[r2SCAN meta-GGA] MnFeP2 in P21/m: unit-cell volume = 94.64 Å³, number of atoms in the cell = 8
[SevenNet-l3i5 (machine-learned potential)] Y3LuCo4 in Cm: cell volume V (16 atoms) = 315.6 Å³
[r2SCAN meta-GGA] Pr21Fe8C12Bi7 in Fm-3m: cell volume = 4422 Å³, number of atoms in the cell = 192
[GGA-PBEsol] Zn3CdSTe3 in Cm: volume of the unit cell = 430.0 Å³, number of formula units Z = 2, volume per atom = 26.88 Å³
[rVV10] monoclinic GaGeS in No. 12: conventional cell volume (12 atoms) = 279.7 Å³
[MACE-MPA-0 (machine-learned potential)] tetragonal TiRu2Ni in No. 123: volume of the unit cell = 53.61 Å³, number of formula units Z = 1, volume per atom = 13.40 Å³
[r²SCAN+U+rVV10] monoclinic Tl2MnPuCl8 in No. 10: volume of the conventional unit cell (Z = 1) = 356.2 Å³
[GFN1-xTB (tight binding)] monoclinic CSi4 in No. 12: unit-cell volume = 341.5 Å³, number of atoms in the cell = 20
[MACE-MPA-0 (machine-learned potential)] rock-salt scandium antimonide in No. 225: volume of the conventional unit cell (Z = 4) = 204.5 Å³
[r2SCAN meta-GGA] tetragonal CaCoCH in No. 129: cell volume (8 atoms) = 90.40 Å³
[r2SCAN meta-GGA] tetragonal Cs2NiBr5 in No. 123: unit-cell volume (8 atoms) = 298.8 Å³, volume per atom = 37.34 Å³
[r2SCAN meta-GGA] rhombohedral LaYSc in No. 160: unit cell volume (hexagonal axes) = 281.7 Å³, number of formula units Z = 3